At the r2SCAN+rVV10 level, AuGeTe in P1, #1 shows a real permittivity ε′ at 633 nm of 11 and a dielectric loss factor ε″ at 633 nm wavelength of 21. At the r2SCAN level, Li$_2$IrIn in F$\bar{4}$3m, #216 shows a temperature coefficient of resistance (TCR) at 300 K of 0.37 % per K, an electrical resistivity at 77 K of 1.4 μΩ cm, a lowest 8 nm nanowire resistivity among the three axes at 300 K of 25 μΩ cm, a current-weighted MFP at 300 K of 16 nm, a Drude momentum relaxation time at 300 K of 17 fs and a κ$_{el}$ at 300 K from the Wiedemann–Franz relation of 95 W/m·K. At the r2SCAN+rVV10 level, K(H$_2$SeO$_3$)(HSeO$_3$) in P2$_1$/c, #14 shows a ∂E$_g$/∂p of -35.9 meV/GPa, a computed hydrostatic deformation potential of the gap (dE_g/dlnV) of 0.78 eV, a computed direct band gap deformation potential ∂E$_g$,dir/∂ln V of 0.51 eV and a bulk modulus of 21.8 GPa. According to r2SCAN, Pd4Pt3In in C2/m has a modulus of elasticity in shear of 59.8 GPa, a modulus of elasticity in tension of 163 GPa, a Poisson's ratio σ of 0.37, a ρ of 15 g/cm^3, a bulk modulus of 202 GPa and an A$_U$ of 0.66. According to r2SCAN, conichalcite calcium copper arsenate hydroxide has an elastic stiffness constant C$_{44}$ of 40.5 GPa, an elastic stiffness constant C$_{55}$ of 41.4 GPa and an elastic stiffness constant C$_{66}$ of 47.6 GPa. According to r2SCAN with hybrid band edges, the GaN–a-Nb$_{0.8}$Er$_{0.2}$O$_{2.3}$ interface (remark: a learned potential made the glass; 4f levels left out) has a valence band discontinuity (barrier for holes from the semiconductor into the insulator) of 1.21 eV. At the r2SCAN level, PrMg3 in Fm-3m shows an E$_f$ of -0.15 eV per atom. In the lab, it shows a formation enthalpy of -46.7 kJ/mol. At the r2SCAN level, Zn$_2$N in R$\bar{3}$m, #166 shows a ρ of 5.42 g/cm^3, a decomposition energy (negative if stable) of 106 meV per atom, a crystal binding energy relative to isolated atoms of 2.50 eV per atom and a total density of states (TDOS) at E$_F$ of 0.08 per eV per atom. At the HSE06 with spin–orbit coupling level, zirconium monochloride in R$\bar{3}$m, #166 shows a n$_i$(300 K) of 2.3e+20 cm⁻³, a n$_i$(600 K) of 3e+20 cm⁻³ and a n$_i$(900 K) of 4e+20 cm⁻³. At the PBEsol level, Fe$_7$Al in I4/mmm, #139 (+2.4% equibiaxial strain in (001)) shows an a of 4.051 angstrom, a lattice constant c of 11.04 angstrom, a ρ of 7.661 g/cm^3, a mean nearest-neighbour distance of 2.430 angstrom, a shortest Fe nearest-neighbour distance of 2.414 angstrom and a largest Fe–ligand distance in the first coordination shell of 2.864 angstrom. According to r2SCAN+DMFT at 600 K with a fixed double counting, Ti$_2$CN in P4/mmm, #123 has a smaller of the magnetic-ion shares of the valence and conduction band edge states in DMFT, taken as 0 when no gap exists or a wide band sets it of 0.00 %. According to PBEsol, Cd$_5$SeTe$_4$ in R3m, #160 (-2% equibiaxial strain in (0001)) has a strain energy of 6.208 meV per atom and a mean in-plane normal stress in the tension-positive convention of -1.532 GPa.